With r2SCAN+rVV10, we obtain for HfGeTe₄ (Cmc2₁) (temp. 300 K) a force from third-order IFCs as % of that from second-order IFCs at classical thermal displacements of 18, a percent of heat-carrying phonon scattering due to four-phonon processes of 4 and a percentage of κ_lat carried by phonon coherences of 1.
With DFT-r2SCAN, we obtain for wurtzite-stannite Cu2HgGeS4 (Pmn21) (at 300 K) a force from third-order IFCs as % of that from second-order IFCs at classical thermal displacements of 23, a percent of heat-carrying phonon scattering due to four-phonon processes of 22 and a percentage of κ_lat carried by phonon coherences of 8.
With DFT-r2SCAN, we obtain for BeCu₂SiSe₄ (I4̄2m) (temp. 300 K) a force from third-order IFCs as % of that from second-order IFCs at classical thermal displacements of 19, a percent of heat-carrying phonon scattering due to four-phonon processes of 12 and a percentage of κ_lat carried by phonon coherences of 2.
Calculations on cubic indium germanate (temp. 300 K) with DFT-r2SCAN yield a force from third-order IFCs as % of that from second-order IFCs at classical thermal displacements of 12, a percent of heat-carrying phonon scattering due to four-phonon processes of 16 and a percentage of κ_lat carried by phonon coherences of 35.